Within r2SCAN+rVV10, ordered Bi2Se2.5S0.5 (C2/m) is found to have a calculated bandgap of 0.30 eV.